DFT results

| Compound | Symmetry | Functional | Result |
|---|---|---|---|
| Bi2LuNaCs2 | No. 72 | r2SCAN+rVV10 | average net Bader charge per Cs atom 0.68 e; average net Bader charge per Na atom 0.79 e; average net Bader charge per Lu atom 1.53 e; average net Bader charge per Bi atom -1.84 e |
| Zn5AuTi6 | No. 65 | r2SCAN | average net Bader charge per Ti atom 1.06 e; average net Bader charge per Au atom -1.83 e; average net Bader charge per Zn atom -0.90 e |
| InNi2Se3 | No. 164 | r2SCAN | average net Bader charge per Ni atom 0.35 e; average net Bader charge per In atom 0.78 e; average net Bader charge per Se atom -0.49 e |
| CaHfP2O8 | No. 164 | r2SCAN | average net Bader charge per Ca atom 1.70 e; average net Bader charge per Hf atom 2.84 e; average net Bader charge per P atom 3.90 e; average net Bader charge per O atom -1.54 e |
| TiCs2Po3O12 | No. 166 | r2SCAN | average net Bader charge per Cs atom 0.92 e; average net Bader charge per Ti atom 2.38 e; average net Bader charge per Po atom 3.04 e; average net Bader charge per O atom -1.11 e |
| GaAg2Cl6 | No. 15 | r2SCAN+rVV10 | average net Bader charge per Ag atom 0.76 e; average net Bader charge per Ga atom 1.65 e; average net Bader charge per Cl atom -0.53 e |
| Ca5Ge2As6 | No. 55 | r2SCAN | average net Bader charge per Ca atom 1.43 e; average net Bader charge per Ge atom 0.33 e; average net Bader charge per As atom -1.30 e |
| Fe2Mn3Ge3O12 | No. 230 | r2SCAN+U | average net Bader charge per Mn atom 1.59 e; average net Bader charge per Fe atom 1.99 e; average net Bader charge per Ge atom 2.42 e; average net Bader charge per O atom -1.34 e |
| PtCo2 | No. 71 | r2SCAN | average net Bader charge per Co atom 0.36 e; average net Bader charge per Pt atom -0.71 e |
| rhombohedral yttrium oxychloride | - | r2SCAN+rVV10 | average net Bader charge per Y atom 2.20 e; average net Bader charge per O atom -1.44 e; average net Bader charge per Cl atom -0.76 e |
| Sm2ZnS2O14Te2 | No. 2 | r2SCAN | average net Bader charge per Sm atom 2.33 e; average net Bader charge per Zn atom 1.42 e; average net Bader charge per Te atom 2.41 e; average net Bader charge per S atom 4.09 e; average net Bader charge per O atom -1.36 e |
| WMn2Se4 | No. 1 | r2SCAN | average net Bader charge per Mn atom 0.96 e; average net Bader charge per W atom 0.94 e; average net Bader charge per Se atom -0.71 e |
| Pd3IrY4 | No. 123 | r2SCAN | average net Bader charge per Y atom 1.66 e; average net Bader charge per Ir atom -1.93 e; average net Bader charge per Pd atom -1.58 e |
| Hf2O | No. 58 | r2SCAN | average net Bader charge per Hf atom 0.75 e; average net Bader charge per O atom -1.50 e |
| Ca8AgAl2 | Immm | r2SCAN | average net Bader charge per Ca atom 1.12 e; average net Bader charge per Ag atom -2.72 e; average net Bader charge per Al atom -3.13 e |
| Pt8Ta | No. 139 | r2SCAN | average net Bader charge per Ta atom 1.93 e; average net Bader charge per Pt atom -0.24 e |
| Al2GaTi3 | No. 65 | r2SCAN | average net Bader charge per Ti atom 0.83 e; average net Bader charge per Ga atom -1.22 e; average net Bader charge per Al atom -0.63 e |
| ZnIrSc | No. 189 | r2SCAN | average net Bader charge per Sc atom 1.59 e; average net Bader charge per Ir atom -1.65 e; average net Bader charge per Zn atom 0.05 e |
| C16H28Co2N2O22P4 | No. 2 | r2SCAN+rVV10 | average net Bader charge per N atom -1.36 e; average net Bader charge per H atom 0.40 e; average net Bader charge per Co atom 1.46 e; average net Bader charge per C atom 0.28 e; average net Bader charge per P atom 3.62 e; average net Bader charge per O atom -1.38 e |
| Co4Fe3Mn | No. 229 | r2SCAN | average net Bader charge per Mn atom 0.46 e; average net Bader charge per Fe atom 0.27 e; average net Bader charge per Co atom -0.31 e |
| Sb2Te | No. 63 | r2SCAN+rVV10 | average net Bader charge per Sb atom 0.14 e; average net Bader charge per Te atom -0.29 e |
| C16H10AgClN4O6 | No. 2 | r2SCAN+rVV10 | average net Bader charge per Ag atom 0.71 e; average net Bader charge per C atom 0.28 e; average net Bader charge per O atom -1.10 e; average net Bader charge per N atom -1.03 e; average net Bader charge per H atom 0.22 e; average net Bader charge per Cl atom 3.32 e |
| NpSc3Na4Se8 | No. 166 | r2SCAN | average net Bader charge per Na atom 0.86 e; average net Bader charge per Sc atom 1.82 e; average net Bader charge per Np atom 1.78 e; average net Bader charge per Se atom -1.34 e |
| Rb3Sb2I6Cl3 | No. 164 | r2SCAN+rVV10 | average net Bader charge per Rb atom 0.88 e; average net Bader charge per Sb atom 1.23 e; average net Bader charge per I atom -0.49 e; average net Bader charge per Cl atom -0.73 e |
| Al2Nb3Hf3 | No. 47 | r2SCAN | average net Bader charge per Hf atom 0.73 e; average net Bader charge per Nb atom -0.26 e; average net Bader charge per Al atom -0.71 e |
| η-Hf3N2 | R-3m | r2SCAN | average net Bader charge per N atom -1.96 e |
| NpKO4 | No. 14 | r2SCAN | average net Bader charge per K atom 0.89 e; average net Bader charge per Np atom 2.96 e; average net Bader charge per O atom -0.96 e |
| C17H13BrClNO | No. 2 | r2SCAN+rVV10 | average net Bader charge per C atom 0.04 e; average net Bader charge per H atom 0.16 e; average net Bader charge per O atom -1.23 e; average net Bader charge per N atom -1.13 e; average net Bader charge per Br atom -0.12 e; average net Bader charge per Cl atom -0.26 e |
| Au4CuCa | No. 12 | r2SCAN | average net Bader charge per Ca atom 1.46 e; average net Bader charge per Cu atom 0.29 e; average net Bader charge per Au atom -0.44 e |
| Sc2TiRh5Si2 | P4/mbm | r2SCAN | average net Bader charge per Sc atom 1.67 e; average net Bader charge per Ti atom 1.50 e; average net Bader charge per Rh atom -1.20 e; average net Bader charge per Si atom 0.57 e |
| Ag15Pd2Ba2 | No. 166 | r2SCAN | average net Bader charge per Ba atom 1.30 e; average net Bader charge per Pd atom -0.29 e; average net Bader charge per Ag atom -0.13 e |
| CuMgCa3 | No. 11 | r2SCAN | average net Bader charge per Ca atom 1.18 e; average net Bader charge per Mg atom -2.05 e; average net Bader charge per Cu atom -1.48 e |